We ran r2SCAN on orthorhombic Co3PdNi2 (space group Amm2) and found that its electronic density of states near the Fermi level (within about 0.2 eV) is 0.729 states/eV per atom, its spin polarisation of the electronic states near the Fermi level is -63.51 % and its largest local magnetic moment (spin contribution) is 2.063 μ_B. When unstrained MnCo2Ge (Fm-3m) is measured, the ordered moment is 3.61 μB (for Mn, spin moment, neutron scattering). When cubic MnCo2Ge (space group Fm-3m) (+1.6% [111] uniaxial strain) is calculated with LAK, the electronic density of states near the Fermi level (within about 0.2 eV) is 0.374 states/eV per atom, the ⟨v_F⟩ is 5.125 10⁵ m/s, the spin polarisation of the electronic states near the Fermi level is 35.07 % and the largest local magnetic moment (spin contribution) is 3.312 μ_B. We ran PBEsol on orthorhombic Pd6CoAl2 (space group Fmmm) and found that its electronic density of states near the Fermi level (within about 0.2 eV) is 0.833 states/eV per atom, its spin polarisation of the electronic states near the Fermi level is -59.36 % and its largest local magnetic moment (spin contribution) is 1.737 μ_B. When trigonal Lu3Ag2Al (space group P-3m1) is calculated with GAM, the electronic density of states near the Fermi level (within about 0.2 eV) is 0.729 states/eV per atom. When monoclinic V2Al3 (space group C2/m) is calculated with r2SCAN+SOC, the electronic density of states near the Fermi level (within about 0.2 eV) is 0.341 states/eV per atom. When tetragonal KYNb2O6 (space group I-42m) is calculated with LDA, the electronic density of states near the Fermi level (within about 0.2 eV) is 0.366 states/eV per atom. When monoclinic Mo3S4Se2 (space group Cm) (lattice parameters set to Hf3S4Se2 values) is calculated with optB88-vdW, the electronic density of states near the Fermi level (within about 0.2 eV) is 0.717 states/eV per atom, the spin polarisation of the electronic states near the Fermi level is 15.88 % and the largest local magnetic moment (spin contribution) is 0.927 μ_B. When cubic PdIn2(111) surface (space group Fm-3m) (18.3-Å-thick slab) is calculated with LDA (remark: doubtful), the electronic density of states near the Fermi level (within about 0.2 eV) is 0.410 states/eV per atom. When tetragonal SrRhNiGa2(100) surface (space group I-4m2) (4.1-Å-thick slab) is calculated with r2SCAN, the electronic density of states near the Fermi level (within about 0.2 eV) is 0.628 states/eV per atom. When orthorhombic TaAu2 (space group Immm) is calculated with AM05, the electronic density of states near the Fermi level (within about 0.2 eV) is 0.433 states/eV per atom and the ⟨v_F⟩ is 4.519 10⁵ m/s. We ran r2SCAN on Li3Ga (space group Fm-3m) (at 3 GPa) and found that its electronic density of states near the Fermi level (within about 0.2 eV) is 0.354 states/eV per atom and its ⟨v_F⟩ is 8.887 10⁵ m/s. When monoclinic LaZnSn2 (space group P2_1/m) (lattice parameters set to LaZnGe2 values) is calculated with PBEsol, the electronic density of states near the Fermi level (within about 0.2 eV) is 0.405 states/eV per atom. We ran LDA on NpAsSe (space group P4/nmm) and found that its electronic density of states near the Fermi level (within about 0.2 eV) is 2.125 states/eV per atom, its spin polarisation of the electronic states near the Fermi level is 90.59 % and its largest local magnetic moment (spin contribution) is 3.281 μ_B. When orthorhombic Ca2Al3 (space group Fdd2) is calculated with r2SCAN, the electronic density of states near the Fermi level (within about 0.2 eV) is 0.458 states/eV per atom. When cubic Co2LiSn (space group Fm-3m) is calculated with rMS-RPBEl, the electronic density of states near the Fermi level (within about 0.2 eV) is 0.452 states/eV per atom and the ⟨v_F⟩ is 4.970 10⁵ m/s. We ran MS-PBEl on orthorhombic MgRh4Al3 (space group Cmmm) (ε_biax = +1.5% in the (001) plane, all other strains zero) and found that its electronic density of states near the Fermi level (within about 0.2 eV) is 0.179 states/eV per atom. We ran optPBE-vdW on orthorhombic TiRuW2N4 (space group Pmm2) and found that its electronic density of states near the Fermi level (within about 0.2 eV) is 0.458 states/eV per atom. When monoclinic PdCo2Pt5Ni2 (space group P2/m) (ε = +2% along [100], all other strain components zero) is calculated with vdW-DF2, the electronic density of states near the Fermi level (within about 0.2 eV) is 1.236 states/eV per atom, the spin polarisation of the electronic states near the Fermi level is -48.22 % and the largest local magnetic moment (spin contribution) is 1.838 μ_B. We ran BEEF-vdW on tetragonal Ir3Ga2Al (space group P4/mmm) and found that its electronic density of states near the Fermi level (within about 0.2 eV) is 0.387 states/eV per atom. When orthorhombic Sc2SiGe (space group Amm2) (sheared by +1.12% between the [010] and [001] axes) is calculated with r2SCAN, the electronic density of states near the Fermi level (within about 0.2 eV) is 0.469 states/eV per atom, the ⟨v_F⟩ is 4.726 10⁵ m/s, the elastic strain energy is 0.469 meV/atom and the stress in shear is 0.719 GPa. When rhombohedral Y2Ru3Au (space group R-3m) (lattice parameters set to Y2Ru3Cu values) is calculated with r2SCAN, the electronic density of states near the Fermi level (within about 0.2 eV) is 1.011 states/eV per atom. When tetragonal HfPt6Ga (space group P4/mmm) is calculated with r2SCAN, the electronic density of states near the Fermi level (within about 0.2 eV) is 0.507 states/eV per atom. We ran BEEF-vdW on the (101) surface of Ta4PtNi (space group P4/mcc) (7.8 Å film) and found that its electronic density of states near the Fermi level (within about 0.2 eV) is 0.954 states/eV per atom. We ran optB88-vdW on Au5Cu (space group P4/mmm) and found that its electronic density of states near the Fermi level (within about 0.2 eV) is 0.279 states/eV per atom.